## TiN (titanium nitride) (space group Pm-3m, #221)
DFT (PBEsol) results
Poisson's ratio (Hill average): 0.321
longitudinal speed of sound in a polycrystal: 8.708 km/s
transverse speed of sound in a polycrystal: 4.468 km/s
elastic Debye temperature: 662.4 K
measured: TiN (Fm-3m): Poisson's ratio = 0.19 (polycrystal, 298 K), longitudinal speed of sound = 9.4 km/s (Brillouin scattering), transverse speed of sound = 5.72 km/s (Brillouin scattering); TiN (rock-salt (B1), Fm-3m): Debye temperature = 636 K

## AlCo4Nb (space group F-43m, #216)
DFT (PBEsol) results
Poisson's ratio (Hill average): 0.316
longitudinal speed of sound in a polycrystal: 6.712 km/s
transverse speed of sound in a polycrystal: 3.482 km/s
elastic Debye temperature: 510.1 K